{"formula": "Tl/AlAs(110)", "xc": "r2SCAN", "interfacial energy [J/m²]": 0.88}
{"formula": "AgMg2AlS4 (silver magnesium aluminum sulfide)", "sg": "I-42m", "xc": "r2SCAN", "Fröhlich coupling constant α for electrons": 0.685, "polaron binding energy E_pol (electron) [meV]": 34, "electron effective mass including polaronic renormalisation [m0]": 0.30, "Fröhlich electron-phonon coupling parameter for holes": 1.92, "E_b (hole polaron) [meV]": 98, "polaron mass for holes [m0]": 2.9}
{"formula": "HgCd3Te4", "sg": "P-4m2", "xc": "r2SCAN and r2SCAN+rVV10", "refractive index n_⊥ for polarisation normal to c": 2.970, "n (E ∥ c)": 2.938}
{"formula": "CaCd2Cl6 (calcium cadmium chloride)", "sg": "P-31m", "xc": "r2SCAN, of the electrons alone, at long wavelengths", "real part of the refractive index": 1.769, "birefringence": 0.039}